PET-OMAD, anharmonic (SCPH), at 300 K (on a structure that the potential relaxed and DFT didn't) gives rhombohedral Cs2RbNa3As2 in R-3m, rhombohedral (temperature: 300) a MLIP-based SCPH volume V at T = 300 K of 39.95 Å3/atom.
r2SCAN+rVV10 predicts that AgAlGeSe4 in I-4 has a formation energy per atom of -0.54 eV/atom.
PBEsol gives CoCuGa2 in Fm-3m a frequency of the lowest Γ-point optical mode (negative values denote imaginary frequencies) of 133.1 cm⁻¹.
PBEsol predicts that rhombohedral Pt3Pd2 in R-3m, rhombohedral has an average DOS within approximately ±0.2 eV of the Fermi level of 1.801 states/eV per atom.
r2SCAN predicts that Rh2BeAl2 in P4/nmm has a mean atomic volume of 12.7 Å3/atom.
r2SCAN predicts that orthorhombic TaCoB2 in Pnma, orthorhombic has a mean atomic volume of 9.4 Å3/atom.
VASP (LDA) predicts that Zn displaced from its lattice site in GaN at −1.1% strain has a threshold electron energy for displacement of 364 keV, a Frenkel pair formation energy of 8.56 eV, a barrier to recombination of 0.823 eV and a defect-pair relaxation volume V_rel of 11.6 Å^3.
r2SCAN predicts that Rb3TeF in Pm-3m has a mean atomic volume of 33.7 Å3/atom.